Simulation summary

Task: estimate the DFT (r2SCAN) result for LuMnSi2 (I41/amd).
Answer: net moment 0.54 μB per atom